When Ge in place of Si at the interface of CoSi2(001) on Si(001), with half a plane of Co (0.84×10¹⁴ per cm²) is calculated with r2SCAN (remark: the contact is strongly strained; an idealized interface; this method failed its lab check), the interface segregation energy E_seg with respect to bulk Si is -0.02 eV and the segregation energy from bulk CoSi2 is -0.69 eV. We ran r2SCAN on TiN(001)/Si(001) junction with W replacing Ti at the interface (sheet concentration of 1.35×10¹⁴ atoms/cm²) (remark: the contact is strongly strained; an idealized interface; this method failed its lab check) and found that its segregation energy from bulk TiN is -0.93 eV. When interstitially incorporated H at the SiO2/Si(001) boundary, abrupt interface structure (sheet concentration of 1.69×10¹⁴ atoms/cm²) is calculated with HSE06 (remark: another sort of site lies lower; a nearly equal site gives another shift; an idealized interface; this method failed its lab check), the interface segregation energy E_seg with respect to bulk Si is -0.15 eV and the dopant-induced potential step at the SiO2/Si interface (positive when SiO2 bands rise relative to Si) is -0.12 eV. We ran HSE06 on Te_P at the In0.5Al0.5P/In0.5Ga0.5P(001) interface (sheet concentration of 1.55×10¹⁴ atoms/cm²) and found that its segregation energy from bulk In0.5Ga0.5P is 0.03 eV, its segregation energy from bulk In0.5Al0.5P is -0.07 eV and its partitioning energy (bulk In0.5Al0.5P minus bulk In0.5Ga0.5P) is 0.10 eV. We ran HSE06 on carbon substituting for nitrogen at the Pt(001)/GaN(0001) interface (sheet concentration of 1.42×10¹⁴ atoms/cm²) (remark: the reference site may not be converged; an idealized interface; the same calculation in r2SCAN failed its lab check on Si and Ge) and found that its segregation energy from bulk GaN is -1.00 eV. We ran HSE06 on palladium substitution for cobalt at the type B interface between CoSi2(111) and Si(111) (sheet concentration of 1.95×10¹⁴ atoms/cm²) (remark: the contact is strongly strained; an idealized interface; the same calculation in r2SCAN failed its lab check) and found that its segregation energy from bulk CoSi2 is 0.62 eV. We ran r2SCAN on zinc substituting for gallium at the Pt(001)/GaN(0001) interface (sheet concentration of 0.71×10¹⁴ atoms/cm²) (remark: the reference site may not be converged; an idealized interface; this method failed its lab check on Si and Ge) and found that its segregation energy from bulk GaN is -0.60 eV. When Fe in place of Ga or In at the interface of In0.25Ga0.75N on GaN(0001) (2.85×10¹⁴ per cm²) is calculated with r2SCAN (remark: a nearly equal site gives another shift), the segregation energy from bulk GaN is -0.07 eV, the segregation energy from bulk In0.25Ga0.75N is 0.02 eV, the partitioning energy (bulk In0.25Ga0.75N minus bulk GaN) is -0.09 eV and the change in band lineup (In0.25Ga0.75N minus GaN) is -0.02 eV. When NiSi(001)/Si(001) interface with Ge substituted for Si (sheet concentration of 0.56×10¹⁴ atoms/cm²) is calculated with r2SCAN (remark: the contact is strongly strained; an idealized interface; this method failed its lab check), the interface segregation energy E_seg with respect to bulk Si is -0.07 eV and the segregation energy from bulk NiSi is -0.50 eV. When H as an interstitial at the interface of Pt(311) on GaN(10-10) (2.02×10¹⁴ per cm²) is calculated with HSE06 (remark: the contact is strongly strained; the reference site may not be converged; a lone dopant may differ; an idealized interface; the same calculation in r2SCAN failed its lab check on Si and Ge), the segregation energy from bulk GaN is -3.44 eV, the interface segregation energy E_seg with respect to bulk Pt is -1.65 eV and the energy to move the impurity from the GaN interior to the platinum interior is -1.79 eV. When W_Ti substitutional defect at the Si(111)/C49-TiSi2(131) interface (sheet concentration of 0.65×10¹⁴ atoms/cm²) is calculated with r2SCAN (remark: an idealized interface; this method failed its lab check), the segregation energy from bulk C49-TiSi2 is -1.22 eV and the Δφ_Bn, doped minus clean interface is -0.02 eV. When N in place of As or P at the interface of In0.5Ga0.5As on InP(001) (0.72×10¹⁴ per cm²) is calculated with r2SCAN, the segregation energy from bulk InP is -0.01 eV, the segregation energy from bulk In0.5Ga0.5As is -0.09 eV and the change in band lineup (In0.5Ga0.5As minus InP) is -0.01 eV.